DFT results

cubic Ca3GeO5 (P-43m)
functional: r2SCAN
hole effective mass (harmonic mean over directions): 2.146 m_0

hexagonal CaZnOTe (P63mc)
functional: SCAN
hole effective mass (harmonic mean over directions): 0.311 m_0

hexagonal CaInAsO (P63mc)
functional: LDA
hole effective mass (harmonic mean over directions): 0.181 m_0

triclinic ordered Mg0.4Cd0.4Zn0.2S (P1), ordered P1 structure with 60% unlike-atom pairs
functional: PBEsol
hole effective mass (harmonic mean over directions): 0.490 m_0
energy relative to the ordered Cm structure: -2.032 meV atom⁻¹

monoclinic ordered Y2Te0.5S0.5Se2 (Cm)
functional: r2SCAN
remark: doubtful: two programs disagree under PBEsol
hole effective mass (harmonic mean over directions): 0.652 m_0

monoclinic K2NaH3F6 (C2/m)
functional: r2SCAN+D4
remark: doubtful
hole effective mass (harmonic mean over directions): 7.054 m_0

monoclinic Mg2SnZnO4 (P2/m), pressurized to 16 GPa
functional: BLYP+D3
hole effective mass (harmonic mean over directions): 0.968 m_0

PbCoF4 (C2/m)
functional: HSE06
hole effective mass (harmonic mean over directions): 2.563 m_0
maximum site-projected spin moment: 2.782 Bohr magnetons

monoclinic In5GaAsPSb4 (Cm)
functional: HISS+SOC
remark: doubtful: the gap is so narrow that the bands may be inverted
hole effective mass (harmonic mean over directions): 0.064 m_0

monoclinic Al3GaBP5 (Cm), -1% uniaxial strain parallel to [001]
functional: PBEsol
hole effective mass (harmonic mean over directions): 0.298 m_0
total energy per atom referenced to zero strain: 0.631 meV atom⁻¹
uniaxial normal stress (compression negative): -1.069 GPa

monoclinic ordered GaTe0.25Se0.5S0.25 (Cm)
functional: r2SCAN+rVV10
hole effective mass (harmonic mean over directions): 0.377 m_0

rhombohedral Sc3InSe3S3 (R3), 2/2 SL
functional: r2SCAN
hole effective mass (harmonic mean over directions): 0.558 m_0

rhombohedral ordered Mg0.8Zn0.2Te (R3m)
functional: r2SCAN
hole effective mass (harmonic mean over directions): 0.423 m_0

cubic ZrAuGa (F-43m)
functional: PBEsol
remark: doubtful
hole effective mass (harmonic mean over directions): 0.272 m_0

orthorhombic CS2 (Cmce)
functional: r2SCAN+rVV10
hole effective mass (harmonic mean over directions): 1.140 m_0

rhombohedral Ba2OsBiO6 (R-3)
functional: r2SCAN
remark: not the ground state; doubtful
hole effective mass (harmonic mean over directions): 2.057 m_0

Ba3Sc2Cu2O5S2 (I4/mmm), +0.5% biaxial strain in the (110) plane
functional: PBEsol
hole effective mass (harmonic mean over directions): 1.164 m_0
total energy per atom referenced to zero strain: 0.345 meV atom⁻¹
mean in-plane stress (negative in compression): 0.870 GPa

rhombohedral LiBrF6 (R-3m)
functional: optB88-vdW
hole effective mass (harmonic mean over directions): 3.572 m_0

tetragonal Ga2Se2Te (I41md)
functional: PBEsol
hole effective mass (harmonic mean over directions): 0.372 m_0

monoclinic ordered Sn1.5SiGe0.5N4 (Cm)
functional: vdW-DF-cx
hole effective mass (harmonic mean over directions): 0.698 m_0

orthorhombic Y2S3 (Fddd), +1% (001) biaxial strain
functional: PBEsol
hole effective mass (harmonic mean over directions): 0.554 m_0
total energy per atom referenced to zero strain: 1.313 meV atom⁻¹
mean in-plane stress (negative in compression): 1.005 GPa

monoclinic AgCuGa2Se2Te2 (C2)
functional: mBJ
hole effective mass (harmonic mean over directions): 0.353 m_0

rhombohedral ordered Mg0.2Hg0.4Zn0.4Te (R3m)
functional: r2SCAN
hole effective mass (harmonic mean over directions): 0.154 m_0

CsRb3Cd4O2Te4 (P1)
functional: PBEsol
hole effective mass (harmonic mean over directions): 0.453 m_0

trigonal NaInS2 (P-3m1)
functional: PBEsol
hole effective mass (harmonic mean over directions): 0.683 m_0
modulus of rigidity (Hill average): 27.22 GPa
polycrystalline Young's modulus (Hill): 69.35 GPa
second-order elastic constant C11: 105.2 GPa
second-order elastic constant C12: 41.19 GPa

monoclinic MgBi2O4 (C2/m), pressurized to 6 GPa
functional: GAM
hole effective mass (harmonic mean over directions): 0.908 m_0

β-tridymite SiO2, under +0.75% shear between [11-20] and [0001]
functional: mTASK
remark: doubtful
hole effective mass (harmonic mean over directions): 1.438 m_0

monoclinic C30H18 (P21/c), pressurized to 2 GPa
functional: r2SCAN+rVV10
hole effective mass (harmonic mean over directions): 1.059 m_0

rhombohedral NaLi2Au3C6 (R32)
functional: LDA
hole effective mass (harmonic mean over directions): 1.871 m_0
modulus of rigidity (Hill average): 23.26 GPa
polycrystalline Young's modulus (Hill): 61.62 GPa
highest Gamma-point phonon wavenumber of the calculated cell: 2028 1/cm
ΔE_mix vs. P-6m2 LiAuC2 and P-6m2 NaAuC2: -8.447 meV atom⁻¹
VRH Poisson's ratio: 0.325

monoclinic La3YO8 (Cm)
functional: AM05
hole effective mass (harmonic mean over directions): 1.387 m_0
ΔE_mix vs. Amm2 LaO2 and Amm2 YO2: -0.212 meV atom⁻¹

triclinic C10H10Cl2CdN6O2 (P-1)
functional: vdW-DF2
remark: doubtful
hole effective mass (harmonic mean over directions): 2.621 m_0

orthorhombic Li2SnO3 (Cmmm)
functional: PBEsol
remark: doubtful
hole effective mass (harmonic mean over directions): 1.411 m_0